DFT results

According to r2SCAN+rVV10, RbPuSnS3 in P21/m has an average atomic basin volume of rubidium from Bader analysis of 29.3 Å3, an average atomic basin volume of plutonium from Bader analysis of 20.7 Å3, an average atomic basin volume of tin from Bader analysis of 25.2 Å3 and an average atomic basin volume of sulfur from Bader analysis of 34.1 Å3.